{"formula": "tetragonal Pb4Pt", "sg": "P4/nbm", "xc": "r2SCAN", "field gradient Vzz (Pb) [×10²¹ V/m²]": -10.2, "field gradient's asymmetry (Pb)": 0.96}
{"formula": "monoclinic RuLaCa2O6", "sg": "Pc", "xc": "r2SCAN", "field gradient Vzz (La) [×10²¹ V/m²]": -12.9, "field gradient's asymmetry (La)": 0.31, "quadrupole coupling size (La) [MHz]": 64.2, "highest NQR line (La) [MHz]": 13.6, "field gradient Vzz (Ru) [×10²¹ V/m²]": -1.71, "field gradient's asymmetry (Ru)": 0.56}
{"formula": "hexagonal Ir6VNb", "sg": "P-6m2", "xc": "r2SCAN", "field gradient Vzz (Nb) [×10²¹ V/m²]": -3.36, "field gradient's asymmetry (Nb)": 0.00, "quadrupole coupling size (Nb) [MHz]": 26.0, "highest NQR line (Nb) [MHz]": 4.33, "field gradient Vzz (V) [×10²¹ V/m²]": -1.59, "field gradient's asymmetry (V)": 0.00}
{"formula": "rhombohedral Ga4Co8Fe3Sc", "sg": "R-3m", "xc": "r2SCAN", "field gradient Vzz (Sc) [×10²¹ V/m²]": -0.35, "field gradient's asymmetry (Sc)": 0.00, "quadrupole coupling size (Sc) [MHz]": 1.87, "highest NQR line (Sc) [MHz]": 0.401}
{"formula": "monoclinic Sc6CuS5", "sg": "C2/m", "xc": "r2SCAN", "field gradient Vzz (Cu) [×10²¹ V/m²]": 0.32, "field gradient's asymmetry (Cu)": 0.28, "quadrupole coupling size (Cu) [MHz]": 1.71, "highest NQR line (Cu) [MHz]": 0.865}
{"formula": "rhombohedral Co3CuS8", "sg": "R-3", "xc": "r2SCAN", "field gradient Vzz (Cu) [×10²¹ V/m²]": 0.69, "field gradient's asymmetry (Cu)": 0.00, "quadrupole coupling size (Cu) [MHz]": 3.70, "highest NQR line (Cu) [MHz]": 1.85, "field gradient Vzz (Co) [×10²¹ V/m²]": 1.89, "field gradient's asymmetry (Co)": 0.98}
{"formula": "tetragonal InAu12Cu3", "sg": "P4/mmm", "xc": "r2SCAN", "field gradient Vzz (In) [×10²¹ V/m²]": 1.38, "field gradient's asymmetry (In)": 0.00, "quadrupole coupling size (In) [MHz]": 25.8, "highest NQR line (In) [MHz]": 4.31}
{"formula": "cubic TiNiF6", "sg": "Fm-3m", "xc": "r²SCAN+U", "field gradient Vzz (Ni) [×10²¹ V/m²]": 0.00, "field gradient Vzz (Ti) [×10²¹ V/m²]": -0.009, "field gradient's asymmetry (Ti)": 0.00, "quadrupole coupling size (Ti) [MHz]": 0.052, "highest NQR line (Ti) [MHz]": 0.011, "field gradient Vzz (F) [×10²¹ V/m²]": 10.5}